Computed values

BaRe2B6 (space group Immm) by r²SCAN => compression modulus 238 GPa